With r²SCAN, we obtain for CaIr2P2 (P3221) a volume of the conventional unit cell of 267.3 Å³ and a number of formula units Z of 3.
Calculations on cubic xenon (Im-3m) with HSE06+D3 yield a volume of the conventional unit cell of 145.0 Å³ and a number of atoms in the cell of 2.
With WC, we obtain for trigonal GaIn2 (P-3m1) a volume of the conventional unit cell (Z = 1) of 71.62 Å³.
With SevenNet-l3i5 (machine-learned potential), we obtain for monoclinic Pt3ZnPbSb (P2_1/m) (remark: doubtful: it relaxed to a cell whose proportions differ from the given one's by over 8%) a volume of the conventional unit cell of 243.2 Å³, a number of atoms in the cell of 12 and a volume per atom of 20.27 Å³.